Calculated properties

| formula | symmetry | system | method | result |
|---|---|---|---|---|
| monoclinic Rb2Pm2US6 | C2/m | - | r2SCAN+rVV10 | n(S 3p) per atom summed over filled states 4.7; occupied S 3p band center relative to the valence band maximum -2.57 eV |
| cubic Ag7PSe6 | P213 | - | HSE06 hybrid DFT | theoretical electronic band gap 1.36 eV |
| monoclinic La5Te5S | C2/m | - | r2SCAN+rVV10 | mean net atomic charge of La from Bader analysis 1.60 e; mean net atomic charge of Te from Bader analysis -1.28 e; mean net atomic charge of S from Bader analysis -1.58 e |
| cubic SrCa3O4 | Pm-3m | +3% biaxial strain in the (001) plane, other dimensions held | r2SCAN meta-GGA | lowest ω_opt(Γ) (< 0 if imaginary) 128.7 cm^-1; mean high-frequency relative permittivity 3.508; orientationally averaged refractive index in the long-wavelength limit 1.873; linear birefringence (e-ray index minus o-ray index) 0.005 |
| MnRuO3(SO4) | P-1 | - | HSE06+D3 | maximum on-site magnetic moment 4.14 Bohr magnetons; saturation magnetic polarisation J_s 0.00 T |
| monoclinic Ca3Au2Zn4 | C2/m | - | r2SCAN meta-GGA | interband imaginary permittivity ε″ at 0.5 eV 67; interband imaginary permittivity ε″ at 0.75 eV 25; interband imaginary permittivity ε″ at 1 eV 12; interband imaginary permittivity ε″ at 1.25 eV 15; interband imaginary permittivity ε″ at 1.5 eV 17; interband imaginary permittivity ε″ at 2 eV 8.1 |
| tetragonal CaScGe | P4/nmm | - | r2SCAN meta-GGA | product of resistivity and electron mean free path along the least favourable axis 206 ×10⁻¹⁶ Ω m²; spin polarization P of the electric current 100 % |
| tetragonal Zr2Ni4AlSi3 | P-4m2 | - | r2SCAN meta-GGA | density of states at the Fermi level 0.43 per eV per atom |